formula  space group  theory  T_vis of a 10 nm film [%]  width of the hyperbolic frequency range [eV]  mean imaginary part of the interband dielectric function from 800 to 2500 nm
Sr4Nb3O10  I4/mmm, #139  DFT-r2SCAN  94  0.18  9.3
4H hexagonal Ag  -  DFT-r2SCAN  55  0.00  2.7
La5As4Se  Immm, #71  r²SCAN+rVV10  47  0.00  0.66
Ca2MgAg2  P4/mbm, #127  DFT-r2SCAN  49  0.00  33
BaLaI4  C2/c, #15  r²SCAN+rVV10  89  0.65  1.2
K2TeCl5  Cmcm, #63  r²SCAN+rVV10  98  2.16  0.00
Sr4Ta3O10  I4/mmm, #139  DFT-r2SCAN  91  0.00  9.2
Li4Cu2GaGe  P-4m2  DFT-r2SCAN  69  0.00  33
ScNi2Au  P4/mmm  DFT-r2SCAN  14  0.00  27
Tl3(SeO4)2  R-3m, #166  r²SCAN+rVV10  91  0.52  0.02
MgSc2Hf3N6  C2/m  DFT-r2SCAN  92  0.00  5.7
Ca3MgAu2  Immm, #71  DFT-r2SCAN  37  0.00  39
Ca2ScO3  Immm, #71  DFT-r2SCAN  90  0.00  1.7
BaSr3Au3  Cmcm, #63  DFT-r2SCAN  51  0.00  28
Ag2NiO3  P-3m1, #164  r²SCAN+U  83  0.00  19
Sc3Zr2TiN6  C2/m, #12  DFT-r2SCAN  84  0.00  9.3